MgZn2SeTe2 (I-4m2, #119) by HSE06 -> theoretical bandgap 2.3 eV